Simulation summary

At the PBEsol+DMFT level, the Hf₂NiZnN (100) surface (P4/nmm, tetragonal) (6.8 Å thick layer) shows a Sommerfeld coefficient γ of 10.090 mJ/(mol K²).

At the DFT-r2SCAN level, MgNiRhIn (F-43m) shows a convex hull distance ΔE_hull of 23 meV per atom, a cohesive energy (E_coh) of 3.94 eV/atom, a N(EF) of 0.44 per eV per atom, a γ_band of 4.16 mJ/(mol K²) and a ρ of 8.30 g/cc.

At the DFT-r2SCAN level, RbLu(SO₄)₂ (P2/c, monoclinic) shows a 50 K vibrational entropy of 28 J/(mol K), a 100 K vibrational entropy of 82 J/(mol K), a 200 K vibrational entropy of 174 J/(mol K), a 298 K vibrational entropy of 246 J/(mol K), a 600 K vibrational entropy of 407 J/(mol K) and a 1000 K vibrational entropy of 546 J/(mol K).

At the DFT-r2SCAN level, Sc₆CuIn₂ (P6̄2m, hexagonal) shows a convex hull distance ΔE_hull of 20 meV per atom, a cohesive energy (E_coh) of 4.02 eV/atom, a N(EF) of 0.59 per eV per atom, a γ_band of 12.60 mJ/(mol K²) and a ρ of 4.62 g/cc.

At the PBEsol, harmonic level, Rh₄Zn₃Ge (P4/mmm, tetragonal) (element: Zn) shows a top-to-bottom frequency ratio of the lowest-lying gap in the PBEsol phonon spectrum (1 when there is no gap) of 1, an E_ZPE from PBEsol phonons of 32.2 meV per atom, a phonon entropy at 298 K calculated with the PBEsol functional of 252.8 J/(mol K), a Zn-projected mean phonon frequency from PBEsol of 190 cm-1, a PBEsol average force constant of zinc of 150 N/m and a DFT-PBEsol per-axis ⟨u²⟩^(1/2) of Zn at T = 0 K of 0.039 Å.

At the DFT-r2SCAN level, GaAl₂Ge (R3m, rhombohedral) shows a convex hull distance ΔE_hull of 112 meV per atom, a cohesive energy (E_coh) of 3.36 eV/atom, a N(EF) of 0.23 per eV per atom, a γ_band of 2.12 mJ/(mol K²) and a ρ of 4.32 g/cc.

According to DFT-r2SCAN, SrSiN₂ (P2₁/c, monoclinic) has a 50 K vibrational entropy of 6.0 J/(mol K), a 100 K vibrational entropy of 20.8 J/(mol K), a 200 K vibrational entropy of 49.2 J/(mol K), a 298 K vibrational entropy of 73.6 J/(mol K), a 600 K vibrational entropy of 128.8 J/(mol K) and a 1000 K vibrational entropy of 176.0 J/(mol K).

According to DFT-r2SCAN, Ag₆(PF₆)F₆ (R3̄, rhombohedral) has a convex hull distance ΔE_hull of 36 meV per atom, a cohesive energy (E_coh) of 3.34 eV/atom, a N(EF) of 0.37 per eV per atom, a γ_band of 16.7 mJ/(mol K²) and a ρ of 5.16 g/cc.

At the DFT-r2SCAN level, V3Ru2Rh (P4/mmm) shows a convex hull distance ΔE_hull of 64 meV per atom, a cohesive energy (E_coh) of 5.64 eV/atom, a N(EF) of 1.08 per eV per atom, a γ_band of 15.18 mJ/(mol K²) and a ρ of 9.31 g/cc.

At the DFT-r2SCAN level, Hf₂Co₃Pt₃ (Pmmm, orthorhombic) shows a convex hull distance ΔE_hull of 60 meV per atom, a cohesive energy (E_coh) of 6.18 eV/atom, a N(EF) of 0.29 per eV per atom, a γ_band of 5.52 mJ/(mol K²), a ρ of 16.02 g/cc and a ΔEf with SOC of -0.684 eV/atom.

At the DFT-r2SCAN level, Cu₂MnAlSe₄ (I4̄2m, tetragonal) shows a convex hull distance ΔE_hull of 8 meV per atom, a cohesive energy (E_coh) of 3.75 eV/atom, a N(EF) of 0.41 per eV per atom, a γ_band of 7.76 mJ/(mol K²) and a ρ of 4.94 g/cc.

According to DFT-r2SCAN, LaFe₄Zn₈ (I4/mmm, tetragonal) has a convex hull distance ΔE_hull of 141 meV per atom, a cohesive energy (E_coh) of 2.71 eV/atom, a N(EF) of 0.50 per eV per atom, a γ_band of 15.5 mJ/(mol K²) and a ρ of 7.46 g/cc.

According to DFT-r2SCAN, MgZn3(CO3)4 (R-3) has a 50 K vibrational entropy of 12 J/(mol K), a 100 K vibrational entropy of 66 J/(mol K), a 200 K vibrational entropy of 194 J/(mol K), a 298 K vibrational entropy of 302 J/(mol K), a 600 K vibrational entropy of 556 J/(mol K) and a 1000 K vibrational entropy of 778 J/(mol K).

According to PBEsol+DMFT, V₂ZnN (R3̄m, rhombohedral) has a Sommerfeld coefficient γ of 6.800 mJ/(mol K²).

At the DFT-r2SCAN level, Zr₅CP₃ (P6₃/mcm, hexagonal) shows a convex hull distance ΔE_hull of 81 meV per atom, a cohesive energy (E_coh) of 6.40 eV/atom, a N(EF) of 0.54 per eV per atom, a γ_band of 11.43 mJ/(mol K²) and a ρ of 6.34 g/cc.

According to DFT-r2SCAN, Ta₃V₂Ru (P4/mmm, tetragonal) has a convex hull distance ΔE_hull of 56 meV per atom, a cohesive energy (E_coh) of 6.82 eV/atom, a N(EF) of 0.87 per eV per atom, a γ_band of 12.36 mJ/(mol K²), a ρ of 13.23 g/cc and a ΔEf with SOC of -0.238 eV/atom.